Within HSE06, substitutional nitrogen on the oxygen site in scheelite-type barium tungstate is found to have a charge-state transition level (3+/2+) referenced to the VBM of 0.99 eV, a charge-state transition level (3+/2+) under the CBM of 5.32 eV, a charge-state transition level (0/-) referenced to the VBM of 2.65 eV and a charge-state transition level (0/-) under the CBM of 3.67 eV.
Co3Ni2 (space group R-3m) was studied in r2SCAN, where its B0 equals 218 GPa.
AgBiTe2 (silver bismuth telluride) (space group R-3m) was studied in HSE06 with spin–orbit coupling, where its S (undoped, τ ∝ 1/DOS, 300 K) equals -16 μV K⁻¹, its S (undoped, τ ∝ 1/DOS, 600 K) equals -53 μV K⁻¹ and its S (undoped, τ ∝ 1/DOS, 900 K) equals -45 μV K⁻¹.
LiNdGe2 (space group Pnma) was studied in r2SCAN, where its Nd 5d orbital occupancy per atom equals 2.2, its centroid of the occupied Nd 5d PDOS (EF = 0) equals -2.48 eV, its Ge 4s orbital occupancy per atom equals 1.4, its centroid of the occupied Ge 4s PDOS (EF = 0) equals -8.86 eV, its Ge 4p orbital occupancy per atom equals 3.0 and its centroid of the occupied Ge 4p PDOS (EF = 0) equals -2.92 eV.
As2BrIZn4 (space group I-4) (-0.8% equibiaxial strain in (100)) was studied in HSE06, where its computed direct band gap equals 2.206 eV.
Within r2SCAN, SiZn2 (space group P-3m1) (lattice fixed to that of Zn2Ga) is found to have a resistivity–mean free path product in the basal plane of 6.375 10⁻¹⁶ Ω m² and a ρλ figure of merit for c-axis transport of 8.996 10⁻¹⁶ Ω m².
Within r2SCAN, Cu4Hf2Se5S (space group Pm) is found to have a mean atomic volume of 21.0 Å3/atom.
Within r2SCAN, AgF8Li2Pt (space group Cmmm) is found to have an energy above the hull (EAH) of 40 meV per atom, a cohesive energy of 3.62 eV/atom, a crystallographic density Dx of 5.40 g/cc and a heat of formation with spin-orbit effects included of -2.068 eV/atom.